Computed values

HSE06+D4 gives InCu7O4 (C2/m) (-0.5% [001] uniaxial strain) a calculated band gap of 1.3 eV.